First-principles data

| formula | space group | functional | cell volume V [Å³] | number of atoms in the cell |
|---|---|---|---|---|
| MgHfTe2 | P63/mmc | PBEsol | 194.5 | 8 |